Compound	Space group	System	Method	Lowest ω_opt(Γ) (< 0 if imaginary) [cm⁻¹]
Sc2Te	I4/mmm	biaxially strained by -1.5% in the (001) plane	PBEsol	89.70
Pb4SSe2Te	P4/mmm	biaxially strained by -1% in the (001) plane	LDA	-30.10